Calculated properties

formula, space group, theory, result
CrNi2Pd6, Fmmm, r²SCAN, main component Vzz of the EFG tensor at Cr 1.73 ×10²¹ V/m²; chromium electric field gradient (EFG) asymmetry parameter 0.14; Cr NQCC (absolute value) 6.28 MHz; highest NQR transition frequency for Cr 3.15 MHz; main component Vzz of the EFG tensor at Ni 7.08 ×10²¹ V/m²; nickel electric field gradient (EFG) asymmetry parameter 0.05
C11H11CuNO7, P-1, r2SCAN+rVV10, electron density-of-states effective mass 21 m_0; effective density of states in the conduction band at room temperature 2.5e+21 cm^-3; energy offset of the next same-spin conduction band 0.00 eV; hole DOS effective mass 22 m_0; effective density of states for holes at room temperature 2.6e+21 cm^-3; VB1–VB2 splitting in the spin channel of the VBM 0.00 eV